We ran r2SCAN, with a core hole on Ti<sub>2</sub>H<sub>3</sub> (P4<sub>2</sub>/mcm) and found that its average Ti 2p3/2 binding energy (core-hole method) is 454.07 eV and its ΔE<sub>B</sub> of Ti 2p3/2 (max − min over sites) is 0.00 eV.
When 2H-SnS<sub>2</sub> (P-3m1) (biaxially strained by +0.75% in the (0001) plane) is calculated with r2SCAN+rVV10, the m<sub>e</sub>* is 0.43 m₀.
When GdGeSn (I-4m2) is calculated with PBE, the ρ is 7.430 g cm⁻³, the mean nearest-neighbour distance is 2.832 angstrom, the lattice parameter a is 4.127 angstrom, the lattice parameter c is 18.30 angstrom and the Gd–neighbour distance averaged over the 12 closest atoms is 3.422 angstrom.
We ran r2SCAN+rVV10 with independent particles and HSE06's gap, at long wavelengths on Li2ThCl6 (P-31m) (gap: HSE06, wavelength: 589, thickness: 500) and found that its index of refraction n(λ → ∞) at the independent-particle level is 1.77 and its IPA birefringence Δn(0) in the static limit is 0.001.
When hcp Ag (biaxially strained by +1% in the (0001) plane) is calculated with PBE, the wavenumber of the lowest-lying optical phonon at the Brillouin zone centre (negative if imaginary) is 67.73 cm^-1.
We ran LDA on TaMoC<sub>2</sub> (P-3m1) and found that its θ<sub>D</sub>^el is 632.8 K.
When ZrSiC<sub>2</sub> (R3m) (uniaxial strain ε = +0.75% along [0001]) is calculated with PBEsol+SOC, the theoretical minimum vertical band gap is 0.914 eV.
We ran HSE06 on CsKNiP2 (Cmcm) and found that its theoretical band gap is 1.83 eV.